First-principles data

Formula & Symmetry & Method & Remark & Result \\
\hline
CrN₆Zr₅ & C2/m, No. 12 & PET-OMat-S (machine-learned potential) & not the ground state & conventional cell volume (24 atoms) 279.7 Å³ \\
SeSr & R3m, No. 160 & DFT-r2SCAN & - & volume of the conventional unit cell (hexagonal axes) 374.2 Å³; number of formula units Z 6 \\
pyrite-type N₂Si & - & DFT-PBEsol & - & unit cell volume 87.69 Å³; number of formula units Z 4 \\
wurtzite AsGa & - & GFN1-xTB (tight binding) & - & unit cell volume 96.30 Å³; number of formula units Z 2; volume per atom 24.07 Å³ \\
Al₃Ga₂Y₂ & C2/m, No. 12 & DFT-r2SCAN & - & volume of the conventional unit cell (Z = 2) 279.6 Å³; volume per atom 19.97 Å³ \\
MoN₂Ti & P4/mmm, No. 123 & PET-OMAD-S (machine-learned potential) & - & unit cell volume 38.29 Å³; number of formula units Z 1 \\
RbNaSe & P4/nmm & DFT-PBEsol & - & cell volume 182.3 Å³; number of formula units Z 2; volume per atom 30.38 Å³ \\
Zr4GaN3 & Pm-3m & DFT-PBEsol & - & volume of the unit cell (8 atoms) 110.2 Å³ \\
MgAg2Zn & Fm-3m & DFT-r2SCAN & - & cell volume V (16 atoms) 264.8 Å³ \\
BrI₂PbTl & Pmmm, No. 47 & MACE-MPA-0 (machine-learned potential) & - & cell volume V 223.9 Å³; number of formula units Z 1; volume per atom 44.79 Å³ \\
Ru₇Sn₃ & C2/m, No. 12 & DFT-r2SCAN & - & unit cell volume 309.2 Å³; number of formula units Z 2; volume per atom 15.46 Å³ \\
IrAgCu2Al4 & P3m1 & DFT-HSE06 & - & cell volume V (Z = 1) 121.0 Å³ \\
Ag₂InMgSr₁₂ & Cmmm, No. 65 & DFT-r2SCAN & - & volume of the conventional unit cell (32 atoms) 1408 Å³ \\
La₂Sb₂Y & Pnma, No. 62 & DFT-PBEsol & - & cell volume 640.8 Å³; number of atoms in the cell 20 \\
N₂Ti₅Zr & P3m1, No. 156 & DFT-r2SCAN & - & unit cell volume 115.4 Å³; number of formula units Z 1 \\
Al₆AsP₅ & Cm, No. 8 & PET-OMat-S (machine-learned potential) & - & volume of the unit cell 511.0 Å³; number of formula units Z 2; volume per atom 21.29 Å³ \\
La₂Pt₆Si & P3̄m1, No. 164 & DFT-r2SCAN & - & cell volume 168.8 Å³; number of formula units Z 1 \\
F₆HfLi₂ & P3̄1m, No. 162 & vdW-DF3-opt2 & - & cell volume V (9 atoms) 98.69 Å³; volume per atom 10.97 Å³ \\
BHf₄N₃ & Pm3̄m, No. 221 & DFT-r2SCAN & - & cell volume V 96.80 Å³; number of formula units Z 1; volume per atom 12.10 Å³ \\
CaO₆V₂ & C2/m, No. 12 & rVV10 & - & volume of the unit cell 249.8 Å³; number of formula units Z 2 \\
AgO₆SbTi₂ & R3, No. 146 & MACE-MPA-0 (machine-learned potential) & - & volume of the conventional unit cell (hexagonal axes, 30 atoms) 430.3 Å³ \\
LiZn & P4/mmm & PET-OMat-S (machine-learned potential) & doubtful & volume of the unit cell 29.39 Å³; number of atoms in the cell 2 \\
BaCsI₈Mn₂ & P3̄, No. 147 & r²SCAN+U+rVV10 & - & unit cell volume (12 atoms) 546.0 Å³ \\
La2Ga2TeSe3 & Pm & DFT-r2SCAN & - & unit-cell volume (8 atoms) 208.6 Å³ \\